Rb2F13 (P-1) was studied in r²SCAN shifted to the HSE06 gap, where its RI (long-wavelength limit) equals 1.58, its electronic contribution to the dielectric constant equals 2.49, its refractive index at 589 nm equals 1.63, its zero-frequency electronic birefringence Δn(0) equals 0.432, its 589 nm birefringence equals 0.499 and its Abbe number equals 16.
Within r²SCAN, rhombohedral Li<sub>5</sub>NCl<sub>2</sub> (#166) is found to have a frequency of the most intense IR-active phonon of 414 cm^-1, an IR intensity of the most intense mode of 1097 km/mol, a total IR intensity of 3334 km/mol and an ω<sub>LO</sub>,max of 712 cm^-1.
Ba2RhCu2 (R-3m) was studied in r²SCAN+rVV10, where its electric field gradient (EFG) V<sub>zz</sub> at copper nuclei equals 7.54 ×10²¹ V/m², its η<sub>Q</sub>(Cu) equals 0.00, its abs(C<sub>Q</sub>) for Cu equals 40.1 MHz and its highest pure quadrupole resonance frequency of copper equals 20.1 MHz.
Within HSE, a randomly mixed alloy of Cu<sub>2.25</sub>Ag<sub>0.75</sub>PSe<sub>4</sub> (#31) is found to have a computed E<sub>gap</sub> of 1.10 eV.
CaInAlS4 (Cmcm) was studied in r²SCAN shifted to the HSE06 gap, where its computed absorption edge offset above E<sub>g</sub> equals 0.68 eV, its direct absorption onset at α = 10 μm⁻¹ equals 4.33 eV, its optical absorption coefficient for vertical transitions at a wavelength of 589 nm equals 0.00 per μm and its maximum theoretical PV efficiency for a 0.5-micrometer-thick absorber (direct absorption only) equals 3.8 %.
Within r²SCAN+rVV10, cubic GaAs(100) with a defect chalcopyrite ZnIn<sub>2</sub>Se<sub>4</sub>(100) overlayer, coincidence cell 2 is found to have a shortest distance across the interface of 2.44 Å.
orthorhombic Pb<sub>2</sub>Sn<sub>2</sub>S<sub>3</sub>Te (#47) was studied in MACE-MPA-0 (machine-learned potential), where its maximum phonon frequency at Γ (simulation cell) equals 210.4 cm^-1.
Within HSE, the tin-fluorine pair (Sn<sub>Hf</sub>–F<sub>O</sub>) in monoclinic hafnium oxide (#14) is found to have a (+/−) level relative to the valence band maximum of 4.14 eV and a (+/−) level's depth below the conduction band minimum of 1.54 eV.
hexagonal Mg<sub>3</sub>S<sub>2</sub>Te (#186) was studied in GAM (remark: doubtful: it includes the strain energy of another functional's geometry), where its E<sub>form</sub> equals -0.79 eV atom⁻¹.
Pb2MnO4 (P-421c) was studied in r²SCAN+U, where its conduction-band effective mass equals 3.90 m₀.
Within r²SCAN shifted to the HSE06 gap, trigonal La<sub>2</sub>CF<sub>2</sub> (#164) is found to have an ordinary-ray index of refraction at a wavelength of 589 nm of 3.07 and a refractive index along the c axis at 589 nm of 2.82.
Li2CoSnO4 (P2/m) was studied in r²SCAN+U, where its E_above_hull equals 17 meV per atom, its ρ equals 5.34 g cm⁻³ and its E<sub>form</sub> (SOC) equals -1.890 eV atom⁻¹.
Within HSE, trigonal barium nickel tantalate (#164) is found to have a computed E<sub>g</sub> (direct) of 5.14 eV, a ρ of 7.99 g cm⁻³ and an energy relative to the most stable decomposition products of -46 meV per atom. Measurements on Ba3NiTa2O9 (P-3m1) find a density of 8.017 g/cm³ (1:2 ordered hexagonal perovskite, theoretical density from lattice parameters).
Within r²SCAN+rVV10, orthorhombic Y<sub>7</sub>SbSe<sub>5</sub> (#63) is found to have a saturation magnetisation μ_0M_s of 0.030 T and a spin polarization at the Fermi level of -6 %.
Within r²SCAN, Hf4AlC2Te (P-6m2) (remark: metallic, and in good metals electrons carry most of the heat) is found to have an electronic thermal conductivity LσT at 300 K (Wiedemann–Franz) of 34 W/(m·K), a B/G of 1.34, a speed of sound (longitudinal) of 5.15 km/s, a shear sound velocity of 3.15 km/s, a Debye-averaged speed of sound of 3.48 km/s, a Θ<sub>D</sub> of 402 K and an amorphous limit of the lattice thermal conductivity of 0.96 W/(m·K).
Pb2HgO2I2 (C2/m) was studied in rVV10, where its E<sub>form</sub> equals -1.01 eV atom⁻¹.